First-principles data

[HSE06 with spin–orbit coupling] GeAs2 [Pbam]: undoped carriers of each sign (600 K) = 2.8e+14 per cm³, undoped carriers of each sign (900 K) = 3.9e+16 per cm³
[r²SCAN with spin–orbit coupling] Ge2TeSe [R3m] (remark: The undoped crystal's own electrons and holes change the coefficient by 10 μV/K or more up to 10¹⁸ per cm³ at 300 K, up to 10¹⁹ at 600 K and up to 10²⁰ at 900 K, and the second set's often at heavier doping and lower temperature too. Those values, of which some even have their sign reversed, hang on the gap, and on giving electrons and holes the same relaxation time. r2SCAN usually makes a gap too narrow. HSE06 gives these bands a gap of 0.30 eV): undoped carriers of each sign (300 K) = 8.4e+17 per cm³, undoped carriers of each sign (600 K) = 1e+19 per cm³, undoped carriers of each sign (900 K) = 3e+19 per cm³
[r²SCAN with spin–orbit coupling] Nb3B2 [P4/mbm] (remark: The undoped crystal's own electrons and holes change the coefficient by 10 μV/K or more up to 10²¹ per cm³ at 300 K, up to 10²¹ at 600 K and up to 10²¹ at 900 K, and the second set's often at heavier doping and lower temperature too. Those values hang on the overlap, and on giving electrons and holes the same relaxation time. r2SCAN can close a real gap): undoped carriers of each sign (300 K) = 6e+21 per cm³, undoped carriers of each sign (600 K) = 6e+21 per cm³, undoped carriers of each sign (900 K) = 6e+21 per cm³
[r²SCAN with spin–orbit coupling] CdZnTe2 [P-4m2]: undoped carriers of each sign (600 K) = 1.3e+14 per cm³, undoped carriers of each sign (900 K) = 1.2e+16 per cm³
[HSE06 with spin–orbit coupling] hexagonal diamond Si: undoped carriers of each sign (600 K) = 4.6e+15 per cm³, undoped carriers of each sign (900 K) = 2.1e+17 per cm³
[r²SCAN with spin–orbit coupling] NiRhP [P4/nmm] (remark: The undoped crystal's own electrons and holes change the coefficient by 10 μV/K or more up to 10²¹ per cm³ at 300 K, up to 10²¹ at 600 K and up to 10²¹ at 900 K, and the second set's often at heavier doping and lower temperature too. Those values, of which some even have their sign reversed, hang on the overlap, and on giving electrons and holes the same relaxation time. r2SCAN can close a real gap): undoped carriers of each sign (300 K) = 1.6e+21 per cm³, undoped carriers of each sign (600 K) = 1.7e+21 per cm³, undoped carriers of each sign (900 K) = 1.8e+21 per cm³
[HSE06 with spin–orbit coupling] MgOs3B4 [Cmcm]: undoped carriers of each sign (300 K) = 6.2e+21 per cm³, undoped carriers of each sign (600 K) = 6.2e+21 per cm³, undoped carriers of each sign (900 K) = 6.2e+21 per cm³
[HSE06] Nd2BiN [P4/nmm]: undoped carriers of each sign (300 K) = 9.9e+19 per cm³, undoped carriers of each sign (600 K) = 1.3e+20 per cm³, undoped carriers of each sign (900 K) = 1.7e+20 per cm³
[r²SCAN with spin–orbit coupling] SrZnSi [P63/mmc] (remark: The undoped crystal's own electrons and holes change the coefficient by 10 μV/K or more up to 10²⁰ per cm³ at 300 K, up to 10²⁰ at 600 K and up to 10²¹ at 900 K, and the second set's often at heavier doping and lower temperature too. Those values, of which some even have their sign reversed, hang on the overlap, and on giving electrons and holes the same relaxation time. r2SCAN can close a real gap. HSE06 gives these bands no gap): undoped carriers of each sign (300 K) = 4.6e+20 per cm³, undoped carriers of each sign (600 K) = 5e+20 per cm³, undoped carriers of each sign (900 K) = 5.8e+20 per cm³
[r²SCAN with spin–orbit coupling] ZnInGaTe4 [I-4]: undoped carriers of each sign (600 K) = 2.4e+14 per cm³, undoped carriers of each sign (900 K) = 3.2e+16 per cm³
[r²SCAN with spin–orbit coupling] ZnInGaO4 [Cmcm]: undoped carriers of each sign (900 K) = 4.6e+15 per cm³